Calculated properties

Formula & Space group & Theory & Result \\
\hline
Ca$_3$Ni$_2$BN$_4$ & P$\bar{4}$m2 & r2SCAN & unit cell volume (10 atoms) 140.0 Å³ \\
Cs2MgGe4 & P3m1 & r2SCAN & unit cell volume (Z = 1) 289.9 Å³ \\
K$_3$In$_3$Bi$_2$ & Cmcm & r2SCAN & unit cell volume 1232 Å³; number of formula units Z 4; volume per atom 38.51 Å³ \\
sodalite-type magnesia & - & PBE & cell volume V 178.2 Å³; number of atoms in the cell 12; volume per atom 14.85 Å³ \\
Cu$_3$Al & Pmmn & PBE & cell volume (Z = 2) 99.77 Å³ \\
Ra$_2$BaTiO$_5$ & Fmmm & r2SCAN & unit-cell volume 1339 Å³; number of atoms in the cell 72 \\
Gd$_2$Ir$_5$NiC$_2$ & P4/mbm & PBE+U & unit-cell volume (20 atoms) 285.6 Å³; volume per atom 14.28 Å³ \\
InGeO$_3$ & P$\bar{3}$1m & r2SCAN & cell volume V (10 atoms) 147.0 Å³; volume per atom 14.70 Å³ \\
SiGe & Imm2 & PBEsol & unit cell volume (12 atoms) 257.4 Å³ \\
InGa3N4 & P-6m2 & MACE-MPA-0 (machine-learned potential) & unit-cell volume 99.78 Å³; number of atoms in the cell 8; volume per atom 12.47 Å³ \\
Sc$_2$N & R$\bar{3}$m & r2SCAN & conventional cell volume (hexagonal axes, 9 atoms) 143.6 Å³ \\
Rb$_3$YSb$_2$O$_6$ & P$\bar{3}$m1 & r2SCAN & unit cell volume (12 atoms) 242.3 Å³; volume per atom 20.19 Å³ \\
Ti$_3$TaSi$_4$ & Pmmm & PBE & unit-cell volume (Z = 1) 120.8 Å³ \\
Sc2ZrRu2 & Cmmm & r2SCAN & cell volume V 197.4 Å³; number of formula units Z 2; volume per atom 19.74 Å³ \\
Cs$_3$RbTl$_2$H$_6$ & P$\bar{3}$m1 & r²SCAN+rVV10 & cell volume 304.4 Å³; number of atoms in the cell 12 \\
Hf$_2$RuPdAs$_2$ & I$\bar{4}$2d & PBEsol & volume of the unit cell (24 atoms) 439.9 Å³ \\
Ta$_3$SiC$_4$ & P$\bar{4}$3m & PBE & volume of the unit cell (8 atoms) 105.3 Å³ \\
In$_4$S$_5$Te & C2/m & HSE06 & volume of the unit cell 491.9 Å³; number of atoms in the cell 20; volume per atom 24.59 Å³ \\
AgSn$_5$ & Cmmm & r2SCAN & volume of the conventional unit cell (Z = 2) 314.9 Å³ \\
SrMg$_2$Te$_3$ & P$\bar{3}$m1 & r2SCAN & volume of the unit cell 178.9 Å³; number of formula units Z 1; volume per atom 29.82 Å³ \\
Zr$_4$Zn$_2$O & P$\bar{1}$ & HSE12s & unit cell volume (7 atoms) 123.5 Å³ \\
BaGdThAs$_3$ & P3m1 & r²SCAN+rVV10 & volume of the unit cell (6 atoms) 176.9 Å³ \\
quartz-type aluminium arsenate & - & r2SCAN & conventional cell volume 247.3 Å³; number of atoms in the cell 18 \\
RuAs4 & C2221 & r2SCAN & unit cell volume 378.5 Å³; number of formula units Z 4; volume per atom 18.93 Å³ \\
Be$_2$W$_2$BN$_5$ & R3m & r2SCAN & cell volume V (hexagonal axes) 248.4 Å³; number of atoms in the cell 30 \\
Sb3Ga3P2As4 & P3m1 & PBEsol & volume of the conventional unit cell 317.9 Å³; number of formula units Z 1 \\
CoRu$_2$Ni & P4/mmm & PBEsol & cell volume (4 atoms) 47.40 Å³ \\
CdIn$_7$ & Fm$\bar{3}$m & PBEsol & volume of the unit cell (Z = 4) 802.0 Å³; volume per atom 25.06 Å³ \\
CsLiCdTe$_2$ & I$\bar{4}$m2 & r2SCAN & unit cell volume 345.7 Å³; number of atoms in the cell 10; volume per atom 34.57 Å³ \\
TiRuCN & Cm & PBEsol & volume of the conventional unit cell 231.6 Å³; number of formula units Z 6 \\
Y15C19 & P4/mnc & r2SCAN & volume of the conventional unit cell 1035 Å³; number of atoms in the cell 68 \\
La2O2Se & P-3m1 & r2SCAN & unit cell volume 104.0 Å³; number of formula units Z 1; volume per atom 20.80 Å³ \\